DFT results

Crystal	Space group	System	Theory	Remark	Result
Mg4Rh2ZnSn	P4/mmm	-	r2SCAN+rVV10	-	solar absorptivity of a planar surface 35 %; plasmonic quality factor −ε_1/ε_2 at 800 nm 0.57
smithsonite (ZnCO₃)	R3̄c	neutral Zn monovacancy, 40-atom cell	r2SCAN meta-GGA	-	calculated largest gap near E_F 4.523 eV; calculated E_LUMO − E_HOMO 0.000 eV
Sc2TaNbRu2Fe2	Pma2	2 + 2 superlattice	DFT-LDA	doubtful	max. atomic spin moment m_s 0.001 μB
Cs₃Ag₄Te₃Cl	P6̄m2	-	r2SCAN meta-GGA	-	calculated min. direct gap 1.11 eV
Sr-Zn compound SrZn₂	Imma	-	r2SCAN meta-GGA	-	modulus of rigidity (G) 16 GPa; Young's modulus E 42 GPa
copper zinc oxide (Cu₂ZnO₄)	Fd3̄m	-	r2SCAN meta-GGA	-	ΔE_f -0.9 eV atom⁻¹
tantalum vanadium carbide (Ta₂VC₃)	I4/mmm	(110)-oriented surface, 8.7 Å film	PET-OMat-S (machine-learned potential)	-	surface energy per unit area 1.1 J/m2
Cd₂Ta₂O₆Se	Fd3̄m	-	HSE06, on the structure from r2SCAN	-	optical dielectric constant ε_∞ calculated with HSE06 5.12